{"formula": "(10-12) ScGa2RhO6 surface", "sg": "No. 164", "xc": "r2SCAN", "surface energy γ [J m-2]": 1.46}
{"formula": "(213) Nb3WIr2Pt6 surface", "sg": "No. 38", "xc": "r2SCAN", "surface energy γ [J m-2]": 2.49}
{"formula": "(100) Au3InSb2 surface", "sg": "No. 139", "case": "4.0 Å slab", "xc": "HSE06", "remark": "doubtful: it includes the strain energy of another functional's geometry", "surface energy γ [J m-2]": 0.38}
{"formula": "(021) BiP9 surface", "sg": "No. 4", "xc": "r2SCAN", "surface energy γ [J m-2]": 0.06}
{"formula": "(010) ferroelectric orthorhombic zirconium(IV) oxide surface", "case": "top layer O, then Zr, O and O", "xc": "r2SCAN", "surface energy γ [J m-2]": 1.93, "lab value": "ZrO2 (monoclinic, P21/c): mean surface energy = 2.9 J/m² (surface enthalpy, hydrated surface, averaged over facets, calorimetry on nanoparticles)"}
{"formula": "(11-20) Ti2CuAl4 surface", "sg": "No. 160", "case": "5.6 Å slab", "xc": "PBEsol", "surface energy γ [J m-2]": 1.45}
{"formula": "HfCo2Si2", "sg": "I4/mmm", "case": "(101) surface, ending in Si over Co", "xc": "r2SCAN", "surface energy γ [J m-2]": 2.67}
{"formula": "CuAlSeS", "sg": "Pna21", "case": "(210) surface", "xc": "r2SCAN", "remark": "may be polar", "surface energy γ [J m-2]": 0.55}
{"formula": "(101) CsRbKAuPb3Sn surface", "sg": "No. 7", "xc": "r2SCAN", "surface energy γ [J m-2]": 0.20}
{"formula": "(301) Co6NiCuB4 surface", "sg": "No. 6", "xc": "r2SCAN", "surface energy γ [J m-2]": 2.74}
{"formula": "(010) marcasite ferrous disulfide surface", "sg": "No. 58", "case": "nonmagnetic calculation", "xc": "r2SCAN", "surface energy γ [J m-2]": 1.39}
{"formula": "(100) HfTi3CN3 surface", "sg": "No. 221", "xc": "r2SCAN", "surface energy γ [J m-2]": 1.57}
{"formula": "(011) Sr2ZnBi2 surface", "sg": "No. 72", "case": "top layer Bi, then Sr", "xc": "r²SCAN+rVV10", "surface energy γ [J m-2]": 0.67}
{"formula": "(11-20) Al5P2AsSb2 surface", "sg": "No. 160", "case": "8.2 Å slab", "xc": "MACE-MPA-0 (machine-learned potential)", "surface energy γ [J m-2]": 0.51}
{"formula": "(20-1) La3Ge2Si2 surface", "sg": "No. 12", "xc": "r2SCAN", "surface energy γ [J m-2]": 1.09}
{"formula": "(10-10) LuGaO3 surface", "sg": "No. 185", "xc": "r2SCAN", "surface energy γ [J m-2]": 1.25}